Computed values

CaSnS2 [P4/mmm] was studied in LDA (remark: without LO-TO splitting), where its highest Γ-point phonon frequency equals 246 cm^-1.